Computed values

HSi–O–SiH dimer structure (ε = −1%); VASP (PBE, half hole); Si 2p XPS shift of the left-hand atom: 1.10 eV; Si 2p CLS (right atom): 1.10 eV
−0.5%-strained surface with H3CO–Si(O)(O)–Si–PH2 dimers; r2SCAN ΔSCF with a full core hole; Si 2p XPS shift of the left-hand atom: 2.59 eV; Si 2p CLS (right atom): 0.50 eV